Ce2ThN (space group P4/nmm) by r²SCAN => unit cell volume (8 atoms) 181.5 Å³